DFT results

r2SCAN run on MnOs (space group Pm-3m) finished: total magnetic moment = 3.03 μB/formula unit
r2SCAN run on Y3InCN (space group P6_3mc) finished: total magnetic moment = 0.00 μB/formula unit
r2SCAN run on zinc-blende BePo (space group F-43m) finished: total magnetic moment = 0.00 μB/formula unit
r2SCAN+U run on CuSc2GaO6 (space group Ibca) finished: total magnetic moment = 0.00 μB/formula unit
r2SCAN run on La3ScO6 (space group Ia-3) finished: total magnetic moment = 0.00 μB/formula unit
r2SCAN run on La6AgGa (space group I4/mmm) finished: total magnetic moment = 0.00 μB/formula unit
PBE run on KSrUTe3 (space group C2/m) finished: total magnetic moment = 3.0 μB/formula unit
r2SCAN run on Co4RuBe20Al4Si (space group R3m) finished: total magnetic moment = 0.00 μB/formula unit
HSE06 run on CeIrCoO6 (space group P312) (remark: another spin order may be lower) finished: total magnetic moment = 2.00 μB/formula unit
r2SCAN run on Sr3Rh2PaO9 (space group C2/m) finished: total magnetic moment = 0.00 μB/formula unit
r2SCAN run on CsCl-type MnPd (remark: not the ground state) finished: total magnetic moment = 4.57 μB/formula unit
r2SCAN run on Ba2Y3Sn4 (space group P21/c) finished: total magnetic moment = 0.89 μB/formula unit